Simulation summary

With DFT-r2SCAN, we obtain for CuSnSbO$_{6}$ (space group P4$_{2}$nm) a mean spins with what they induce (Cu) of 1.91 μB.